Computed values

According to r2SCAN meta-GGA, ordered Ga0.125Al0.875As [#115] has a unit cell volume (16 atoms) of 365.9 Å³.
According to r2SCAN meta-GGA, ZnRh3 [#187] has a volume of the conventional unit cell (4 atoms) of 54.62 Å³.
According to r2SCAN+U, Zn3MnS4 [#121] has a unit cell volume of 324.3 Å³, a number of formula units Z of 2 and a volume per atom of 20.27 Å³.
At the r2SCAN meta-GGA level, HfZrC [#12] shows a volume of the conventional unit cell (12 atoms) of 201.8 Å³ and a volume per atom of 16.82 Å³.
At the optPBE-vdW level, Y3Mg4Al2 [C2/m] shows a volume of the unit cell of 439.1 Å³ and a number of atoms in the cell of 18.
At the MACE-MPA-0 (machine-learned potential) level, CrWB8 [#47] shows a cell volume (10 atoms) of 81.12 Å³.
At the r2SCAN meta-GGA level, In5SnSb3Te [#1] shows a volume of the unit cell of 357.7 Å³ and a number of atoms in the cell of 10.
At the HSE06 hybrid DFT level, thortveitite-type indium disilicate shows a unit cell volume (Z = 2) of 263.5 Å³.
According to r2SCAN meta-GGA, VWO4 [#109] has a unit cell volume of 260.6 Å³, a number of atoms in the cell of 24 and a volume per atom of 10.86 Å³.
According to r2SCAN meta-GGA, AgAuBi2O4 [#12] has a cell volume (Z = 2) of 290.0 Å³ and a volume per atom of 18.12 Å³.
At the BEEF-vdW level, Ta4Au [Fmmm] shows a cell volume V of 365.2 Å³ and a number of formula units Z of 4.
According to PBE0-1/3, ZnTe [R3m] has a unit cell volume (hexagonal axes) of 518.1 Å³ and a number of formula units Z of 9.
At the r2SCAN+rVV10 level, GdHg8Zn7PSe8S7 [#160] shows a volume of the unit cell (hexagonal axes) of 2343 Å³, a number of atoms in the cell of 96 and a volume per atom of 24.41 Å³.
According to rigid-ion Morse (force field), MgSnO3 (magnesium metastannate) [#63] has a volume of the unit cell (20 atoms) of 219.8 Å³ and a volume per atom of 10.99 Å³.
At the r2SCAN meta-GGA level, Ba4Sn2Sb5 [#10] shows a unit-cell volume (Z = 1) of 398.8 Å³.
At the DFT-LDA level, CaYZn2 [#225] shows a unit cell volume (16 atoms) of 342.4 Å³ and a volume per atom of 21.40 Å³.
According to r2SCAN meta-GGA, CaMg(TeO3)2 [#62] has a unit-cell volume (Z = 4) of 573.2 Å³.
At the PET-OMAD-S+D3(BJ) (machine-learned potential) level, In9Al2GaTe3Se9 [#157] shows a cell volume V (Z = 1) of 666.1 Å³ and a volume per atom of 27.76 Å³.
At the HSE06 hybrid DFT level, SnTi2CGe2 [#119] (remark: doubtful: it relaxed to a cell whose proportions differ from the given one's by over 8%) shows a volume of the conventional unit cell (Z = 2) of 247.5 Å³.
At the DFT (PBEsol) level, LuWO4 [#15] shows a unit-cell volume (24 atoms) of 278.9 Å³.
According to DFT-LDA, Mg2ScSn [#123] has a unit cell volume (4 atoms) of 82.66 Å³.
According to r2SCAN meta-GGA, ZrNi2Ir [Pmmn] has a unit cell volume of 111.9 Å³ and a number of atoms in the cell of 8.
According to r2SCAN meta-GGA, Nb15MoO41 [#5] has a cell volume of 1591 Å³ and a number of atoms in the cell of 114.
According to r2SCAN meta-GGA, Hg5Se2Te3 [R3m] has a volume of the conventional unit cell (hexagonal axes) of 992.2 Å³ and a number of formula units Z of 3.
At the r2SCAN meta-GGA level, CdAsP [I212121] shows a unit-cell volume (12 atoms) of 286.4 Å³.
According to r2SCAN+D3(BJ), NiNb2S4Se2 [#12] has a cell volume (18 atoms) of 353.3 Å³.
According to AM05, HfSiO4 (hafnium silicate) [#65] has a cell volume V of 121.9 Å³, a number of formula units Z of 2 and a volume per atom of 10.16 Å³.
According to HSE06 hybrid DFT, Ba2PtO3 [#71] has a conventional cell volume (Z = 2) of 209.9 Å³.
At the DFT (PBEsol) level, ZnP2 (zinc diphosphide) [#33] shows a unit-cell volume (12 atoms) of 232.5 Å³ and a volume per atom of 19.37 Å³.
According to r2SCAN+rVV10, LiClO4 (lithium perchlorate) [#63] has a unit cell volume (24 atoms) of 263.0 Å³.
According to DFT (PBE), Cd5S2Se2Te [I-4m2] has a unit cell volume of 588.7 Å³ and a number of formula units Z of 2.
At the r2SCAN+D3(BJ) level, SrZrO2S [#123] shows a unit cell volume of 88.16 Å³, a number of atoms in the cell of 5 and a volume per atom of 17.63 Å³.